DFT results

When Ba<sub>3</sub>SeO<sub>6</sub> [R-3, no. 148] (wavelength: 204) is calculated with HSE06 with independent particles, at long wavelengths, the independent-particle refractive index n(λ → ∞) from the HSE06 band structure is 1.91 and the long-wavelength birefringence in the independent-particle approximation with HSE06 bands is 0.011.